Calculations on KTl5Br6 (C2/m) with r²SCAN+rVV10 yield an E above hull of 28 meV per atom, an energy of cohesion of 2.90 eV/atom, a D_calc of 5.95 g/cc and a DFT+SOC formation energy of -1.026 eV/atom.

Calculations on Cu2HgSiTeS3 (Cm) with r²SCAN+rVV10 yield an elastic shear modulus of 26 GPa and an elastic modulus (E) of 70 GPa.

With r2SCAN, we obtain for RhPd₂Ag (No. 123) a volume magnetization μ0M of 0.37 T and a spin polarization at the Fermi level of -40 %.

With r²SCAN+U, we obtain for Cs3CrO4 (C2) an E above hull of 33 meV per atom and a D_calc of 4.51 g/cc.